Within r2SCAN, V6CrGa intermetallic (#38) is found to have a conventional cell volume of 210.6 Å³ and a number of formula units Z of 2. Within PET-MAD-S 1.6 (machine-learned potential), Ge1 Pt2 Si1 (#26) is found to have a conventional cell volume (8 atoms) of 126.4 Å³. Hf1 S2 Se2 V1 (#164) was studied in rVV10, where its conventional cell volume (Z = 1) equals 132.1 Å³ and its volume per atom equals 22.02 Å³. Within optB88-vdW, La2 Sb1 Te1 (#160) is found to have a conventional cell volume (hexagonal axes) of 425.9 Å³ and a number of formula units Z of 3. Ca2Zn4In3Al intermetallic (#115) was studied in r2SCAN, where its conventional cell volume (10 atoms) equals 216.1 Å³. TaPtSi (tantalum platinum silicide) (#62) was studied in r2SCAN, where its conventional cell volume equals 180.9 Å³, its number of atoms in the cell equals 12 and its volume per atom equals 15.08 Å³. Al4BP5 (I-4m2) was studied in r2SCAN, where its conventional cell volume (20 atoms) equals 373.8 Å³. Within PBEsol, Al2 As2 Ga3 Sb3 (#8) is found to have a conventional cell volume (20 atoms) of 525.9 Å³ and a volume per atom of 26.29 Å³. Within PET-OMAD-S (machine-learned potential), Al2 P1 Sb1 (#115) is found to have a conventional cell volume of 97.71 Å³ and a number of formula units Z of 1. Within r2SCAN+D3(BJ)-ATM, H2 Rb2 Te1 (#15) is found to have a conventional cell volume of 607.9 Å³, a number of atoms in the cell of 20 and a volume per atom of 30.40 Å³. Within optPBE-vdW, RhCu intermetallic (#141) is found to have a conventional cell volume of 106.4 Å³ and a number of atoms in the cell of 8. Within PBEsol, V3Mo3Al2C4 (vanadium molybdenum aluminum carbide) (#156) is found to have a conventional cell volume of 138.3 Å³ and a number of formula units Z of 1. NaScO2 (sodium scandium oxide) (#194) was studied in r2SCAN, where its conventional cell volume equals 94.28 Å³ and its number of atoms in the cell equals 8. Within r2SCAN, RuMo3CN (Imm2) is found to have a conventional cell volume of 144.9 Å³ and a number of atoms in the cell of 12. Hg1 Se1 Sn1 Te1 (#25) was studied in PBEsol, where its conventional cell volume (Z = 1) equals 109.2 Å³. Within rev-vdW-DF2, TiNb2WN4 (titanium niobium tungsten nitride) (#156) is found to have a conventional cell volume (8 atoms) of 83.12 Å³ and a volume per atom of 10.39 Å³.